DFT results

## Sc2B3C (Pmma, orthorhombic)
r²SCAN results
volume of the conventional unit cell (12 atoms): 113.5 Å³